First-principles data

La8Ge3Se4S (space group R-3m) was studied in r2SCAN+rVV10, where its cell volume (hexagonal axes) equals 1391 Å³ and its number of atoms in the cell equals 48.